Within GGA-PBE, GaLa2MnO6 (space group #87) is found to have a volume of 12 Å³/atom.
Within GGA-PBEsol, CuAu-ordered AsGa2P (space group #115) (-1% equibiaxial strain in (001)) is found to have a volume of 21 Å³/atom.
N4Nb3 (space group #221) was studied in r²SCAN, where its volume equals 11 Å³/atom.
FO3Rb (space group #160) was studied in WC, where its volume equals 19 Å³/atom.
S3SrTe (space group #19) was studied in r²SCAN, where its volume equals 28 Å³/atom.
Within PBE0, F4KMgRb (space group #174) is found to have a volume of 17 Å³/atom.
CdNa2Se4Si (space group #82) was studied in r2SCAN+rVV10, where its volume equals 27 Å³/atom.
Mg2VO3 (space group Imm2) was studied in r²SCAN, where its volume equals 10 Å³/atom.
Within PW91, GaInN2 (space group #115) (+2.4% [001] uniaxial strain) is found to have a volume of 14 Å³/atom.
NbS2Se2W (space group #187) (2/2 SL) was studied in PBE+D3(BJ), where its volume equals 19 Å³/atom.
AsO5Ta (space group #9) was studied in r²SCAN, where its volume equals 14 Å³/atom.
Within r²SCAN, CrO6Sc2 (space group #21) is found to have a volume of 16 Å³/atom.